Calculations on hexagonal FeTe with CHGNet 0.3.0 (machine-learned potential) yield a volume of the unit cell of 73.58 Å³ and a number of atoms in the cell of 4.

Calculations on ordered In$_{0.2}$Sc$_{0.8}$N (I4/m) with DFT (r2SCAN) yield a volume of the unit cell (20 atoms) of 234.3 Å³.

With r²SCAN+U, we obtain for Mo$_{3}$Al$_{2}$LiO$_{8}$ (R-3m) a volume of the unit cell (hexagonal axes, 42 atoms) of 451.9 Å³.

With r²SCAN+rVV10, we obtain for Pd$_{2}$Ba$_{3}$Sb$_{3}$ (Cmcm) a volume of the unit cell of 973.8 Å³ and a number of atoms in the cell of 32.

Calculations on corundum-type Ga$_{2}$O$_{3}$ with GFN1-xTB (tight binding) yield a volume of the unit cell (hexagonal axes, Z = 6) of 312.6 Å³ and a volume per atom of 10.42 Å³.

Calculations on AlGa$_{4}$As$_{3}$N$_{2}$ (C2) with PET-OMAD-S (machine-learned potential) yield a volume of the unit cell of 342.1 Å³ and a number of formula units Z of 2.

Calculations on PdNb$_{3}$ (Pm-3n) with mBEEF yield a volume of the unit cell of 135.6 Å³ and a number of atoms in the cell of 8.

With hybrid DFT (HSE06), we obtain for GaAlAg$_{6}$Mg$_{8}$ (I4/mmm) a volume of the unit cell of 595.3 Å³, a number of formula units Z of 2 and a volume per atom of 18.60 Å³.

With r²SCAN+D3(BJ), we obtain for Zr$_{2}$TiHfS$_{6}$Se$_{2}$ (Cm) a volume of the unit cell of 541.0 Å³, a number of formula units Z of 2 and a volume per atom of 22.54 Å³.

With r²SCAN+rVV10, we obtain for FeBiTe$_{3}$ (Pm-3m) a volume of the unit cell (Z = 1) of 137.3 Å³.

Calculations on ordered Hg$_{0.2}$Zn$_{0.8}$S (R3m) with r²SCAN+rVV10 yield a volume of the unit cell (hexagonal axes, 30 atoms) of 613.8 Å³.

Calculations on Co5Cu3 (Pmm2) with PET-OMat-S (machine-learned potential) yield a volume of the unit cell of 89.90 Å³ and a number of formula units Z of 1.

Calculations on FeNaAs (P4/nmm) with DFT (PBEsol) yield a volume of the unit cell of 103.0 Å³, a number of atoms in the cell of 6 and a volume per atom of 17.16 Å³.

With hybrid DFT (HSE06), we obtain for Sr2IrIn2 (C2/m) a volume of the unit cell (Z = 4) of 581.8 Å³ and a volume per atom of 29.09 Å³.

Calculations on RuB2 (Pmmn) with PET-OMAD-S (machine-learned potential) yield a volume of the unit cell (6 atoms) of 53.01 Å³ and a volume per atom of 8.836 Å³.

With PBE0, we obtain for CdPbCs$_{2}$F$_{6}$ (Fm-3m) a volume of the unit cell of 819.6 Å³, a number of atoms in the cell of 40 and a volume per atom of 20.49 Å³.

Calculations on A15 Nb3Al (Pm-3n) with LAK yield a volume of the unit cell of 144.8 Å³ and a number of formula units Z of 2.

With DFT (PBEsol), we obtain for La$_{3}$SrAs$_{3}$S (P-6m2) a volume of the unit cell of 263.5 Å³ and a number of atoms in the cell of 8.

With AM05, we obtain for NbTaN$_{2}$ (Imm2) a volume of the unit cell of 85.56 Å³ and a number of formula units Z of 2.

With PBE+D3(BJ), we obtain for WSSe (P3m1) a volume of the unit cell of 223.2 Å³, a number of formula units Z of 4 and a volume per atom of 18.60 Å³.

Calculations on SrSbP (P4/nmm) with DFT (r2SCAN) yield a volume of the unit cell (Z = 2) of 174.4 Å³.

Calculations on Pd7GeSi6 (P4/mmm) with DFT (PBEsol) yield a volume of the unit cell of 198.1 Å³, a number of formula units Z of 1 and a volume per atom of 14.15 Å³.

With hybrid DFT (HSE06), we obtain for BiCs$_{3}$TeO$_{6}$ (R3m) a volume of the unit cell (hexagonal axes, 33 atoms) of 706.5 Å³.

Calculations on Na (Im-3m) with HSEsol yield a volume of the unit cell of 74.12 Å³, a number of atoms in the cell of 2 and a volume per atom of 37.06 Å³.